Computed values

Compound; Space group; Functional; Remark; Result; lab value
Ag1 Am1 Br6 Fr2; Fm-3m, cubic; HSE06 hybrid DFT; -; calculated direct gap E_g^dir 2.04 eV; -
ThMo2O8; I4/m; HSE06 hybrid DFT; -; "calculated direct gap E_g^dir 5.13 eV; calculated energy gap including spin-orbit interaction 5.00 eV"; -
CsLaO2; R-3m; HSE06 hybrid DFT; -; "calculated direct gap E_g^dir 3.98 eV; calculated energy gap including spin-orbit interaction 3.90 eV"; -
Eu(OH)3; P63/m; HSE06 hybrid DFT; -; calculated direct gap E_g^dir 3.37 eV; -
ilmenite CoTiO3; -; r2SCAN meta-GGA; -; calculated direct gap E_g^dir 1.38 eV; -
C18H14Cl2OTi; P-1, triclinic; HSE06 hybrid DFT; -; "calculated direct gap E_g^dir 3.25 eV; calculated energy gap including spin-orbit interaction 3.23 eV"; -
Br6 Ce1 Li1 Na2; P21/c, monoclinic; HSE06 hybrid DFT; -; calculated direct gap E_g^dir 4.82 eV; -
Se3 Sr1 Te1; Pnma, orthorhombic; HSE06 hybrid DFT; -; "calculated direct gap E_g^dir 0.55 eV; calculated energy gap including spin-orbit interaction 0.27 eV; calculated minimum direct band gap with spin-orbit coupling 0.44 eV"; -
O4 Pr2 Pt1; Cmce, orthorhombic; HSE06 hybrid DFT; 4f levels left out; "calculated direct gap E_g^dir 2.03 eV; calculated energy gap including spin-orbit interaction 1.88 eV; calculated minimum direct band gap with spin-orbit coupling 1.89 eV"; -
Ac1 H1 O5 Pu1; C2/c, monoclinic; HSE06 hybrid DFT; -; calculated direct gap E_g^dir 2.62 eV; -
Ge1 O4 Sr2; Ama2, orthorhombic; HSE06 hybrid DFT; -; "calculated direct gap E_g^dir 4.97 eV; calculated energy gap including spin-orbit interaction 4.97 eV"; -
Be1 H1 Na2 P1; P21/m, monoclinic; HSE06 hybrid DFT; -; "calculated direct gap E_g^dir 2.66 eV; calculated energy gap including spin-orbit interaction 2.51 eV"; -
TaBP2O9; I-4c2; HSE06 hybrid DFT; -; calculated direct gap E_g^dir 5.21 eV; -
CaMoO3; P21/c; HSE06 hybrid DFT; -; calculated direct gap E_g^dir 1.38 eV; -
Br3 Fr1 Mn1; P63/mmc, hexagonal; HSE06 hybrid DFT; -; "calculated direct gap E_g^dir 4.73 eV; calculated energy gap including spin-orbit interaction 4.60 eV"; -
S1 Zn1; P3m1, trigonal; HSE06 hybrid DFT; -; "calculated direct gap E_g^dir 3.40 eV; calculated energy gap including spin-orbit interaction 3.38 eV"; "S1 Zn1 (cubic, F-43m): band gap = 3.8 eV (single crystal); S1 Zn1 (phase not stated): band gap = 3.8 eV (n-type)"